Simulation summary

Crystal; Space group; System; Theory; Remark; Result
Ni2Nb2GeSi (010); Pmc2_1; d_slab = 21.3 Å; r²SCAN; -; surface energy 2.45 J m-2
R-3m RbPrSe2(0001) on P63/mmc MoSe2(0001); -; -; r²SCAN+rVV10 with HSE06 band edges; 4f levels left out; "ΔEv (RbPrSe2 relative to MoSe2) 1.05 eV; ΔEc (RbPrSe2 relative to MoSe2) 2.17 eV"
Ga3CuPt4La2; P-4m2; -; r²SCAN; -; "number of 5d electrons per lanthanum atom in filled states 2.0; occupied La 5d band center relative to the Fermi level -2.99 eV; number of 4f electrons per lanthanum atom in filled states 0.2; occupied La 4f band center relative to the Fermi level -2.24 eV; number of 5d electrons per platinum atom in filled states 9.0; occupied Pt 5d band center relative to the Fermi level -3.72 eV"
TiScSbO6; P-31c; p-type carriers; HSE06+SOC; -; "absolute Seebeck coefficient S(T = 600 K) at doping level N = 1e+18 cm⁻³ 822 μV K⁻¹; absolute Seebeck coefficient S(T = 600 K) at doping level N = 1e+19 cm⁻³ 624 μV K⁻¹; absolute Seebeck coefficient S(T = 600 K) at doping level N = 1e+20 cm⁻³ 426 μV K⁻¹; absolute Seebeck coefficient S(T = 600 K) at doping level N = 1e+21 cm⁻³ 234 μV K⁻¹"
alpha-Hf2O(PO4)2; C2/m; at 600 K; r²SCAN; -; "κL along a 2.4 W m⁻¹ K⁻¹; κL along b 4.1 W m⁻¹ K⁻¹; c-axis lattice thermal conductivity 1.6 W m⁻¹ K⁻¹"
SrCdPF; P4/nmm; -; r²SCAN shifted to the HSE06 gap; -; "calculated absorption edge offset above Eg 0.03 eV; E_onset (direct absorption, α = 10/μm) 2.78 eV; coefficient of direct absorption for 589 nm light 1.8 per μm; η_max of an ideal 0.5 μm thick solar cell (direct transitions only) 20.9 %"
AuLiS; Cmcm; -; HSE06; -; enthalpy of formation -0.76 eV/atom
Ge2SnS3; P-3m1; -; GGA-PBEsol; -; enthalpy of formation -0.32 eV/atom